First-principles data

H6MnO6Sr2 (P21/c)
functional: r²SCAN+U
cell volume V: 296.4 Å³
number of atoms in the cell: 30

Ga3IrLa2Pt4 (P-4m2)
functional: DFT (r2SCAN)
cell volume V (10 atoms): 192.9 Å³

Ti4NiGa10Ge (I4/mmm)
functional: DFT (r2SCAN)
cell volume V (Z = 2): 478.1 Å³

LaCr3As3 (R3m)
functional: r²SCAN+rVV10
cell volume V (hexagonal axes, 21 atoms): 418.1 Å³
volume per atom: 19.91 Å³

cubic lead titanate
functional: PBE+U
cell volume V (5 atoms): 62.61 Å³
volume per atom: 12.52 Å³

nickeline (nickel arsenide)
functional: DFT (r2SCAN)
cell volume V: 56.33 Å³
number of atoms in the cell: 4

Co3Ni2Si10 (Immm)
functional: MS2
cell volume V (Z = 2): 378.5 Å³

AsKLi2 (Pmmn)
functional: DFT (r2SCAN)
cell volume V: 186.1 Å³
number of atoms in the cell: 8

N2OZr6 (P-31m)
functional: DFT (r2SCAN)
cell volume V: 146.7 Å³
number of formula units Z: 1

RuMo (P-3m1)
functional: PET-OMAD-S (machine-learned potential)
cell volume V (Z = 2): 57.54 Å³

CNNb2 (Fd-3m)
functional: DFT-PBEsol
cell volume V (64 atoms): 691.3 Å³

TiGeO4 (P-421m)
functional: DFT-PBE
cell volume V (12 atoms): 123.6 Å³

Sr3NiCu2 (Cmcm)
functional: DFT (r2SCAN)
cell volume V: 657.1 Å³
number of atoms in the cell: 24
volume per atom: 27.38 Å³

CsGa3 (I-4m2)
functional: DFT-PBE
cell volume V: 653.8 Å³
number of formula units Z: 6

CGeSi2 (R3m)
functional: PET-MAD-S 1.6 (machine-learned potential)
cell volume V (hexagonal axes): 181.7 Å³
number of atoms in the cell: 12

NiTiZn2 (F-43m)
functional: DFT (r2SCAN)
cell volume V: 210.1 Å³
number of atoms in the cell: 16

Ge2Te (Ama2)
functional: r²SCAN+rVV10
cell volume V (36 atoms): 950.4 Å³
volume per atom: 26.40 Å³

CsPd2Cu2As2 (P63/mmc)
functional: DFT (r2SCAN)
cell volume V: 289.2 Å³
number of atoms in the cell: 14

GaN5Sc3Y (Imm2)
functional: rMS-RPBEl
remark: doubtful: the cell isn't fully relaxed
cell volume V (Z = 2): 239.7 Å³

EuNa8Sn6 (P21/m)
functional: DFT (r2SCAN)
cell volume V (Z = 2): 941.4 Å³

GeSiCSn (Cm)
functional: DFT (LDA)
cell volume V: 289.6 Å³
number of atoms in the cell: 16
volume per atom: 18.10 Å³

Ba2HO3Sc (I4mm)
functional: DFT (r2SCAN)
cell volume V: 234.4 Å³
number of atoms in the cell: 14
volume per atom: 16.74 Å³

InSn (Pm-3m)
functional: r²SCAN+rVV10
cell volume V (2 atoms): 52.92 Å³

AgGaMg2S4 (Pmn21)
functional: r²SCAN+rVV10
cell volume V: 351.0 Å³
number of formula units Z: 2
volume per atom: 21.94 Å³

VS (P-6m2)
functional: MS2
cell volume V: 26.46 Å³
number of formula units Z: 1

HSe2Ta (Cm)
functional: rVV10
cell volume V: 139.8 Å³
number of formula units Z: 2

BRhY (C2/c)
functional: DFT (r2SCAN)
cell volume V (Z = 8): 385.9 Å³

O8Si3Sn (C2)
functional: rigid-ion Morse (force field)
cell volume V: 354.6 Å³
number of atoms in the cell: 24
volume per atom: 14.77 Å³

SrTiCl6 (R3)
functional: r²SCAN+rVV10
cell volume V (hexagonal axes, 24 atoms): 643.2 Å³

AgBaGe3Sr (Fmmm)
functional: DFT (r2SCAN)
cell volume V (Z = 8): 1282 Å³

As2Rh3 (P-4m2)
functional: hybrid DFT (HSE06)
cell volume V: 75.57 Å³
number of atoms in the cell: 5
volume per atom: 15.11 Å³

Y6SnSiC2 (Fm-3m)
functional: DFT (LDA)
cell volume V (40 atoms): 855.3 Å³